Computed values

| Crystal | Symmetry | Theory | Remark | Result |
|---|---|---|---|---|
| C₇H₇NO₆Zn | C2/c | r2SCAN+rVV10 | - | isochoric specific heat at 298 K 0.912 J/(g K) |
| YCCl | C2/m | rev-vdW-DF2 | - | volume 19.6 Å³/atom |
| ErCuS₂ | Pnma | HSE | 4f levels left out | computed band gap 2.65 eV |
| La₅Sn₃ | P6₃/mcm | r²SCAN | - | electrons per atom (filled shells, Sn 5p) 3.0; band centre from the Fermi level (filled shells, Sn 5p) -1.52 eV |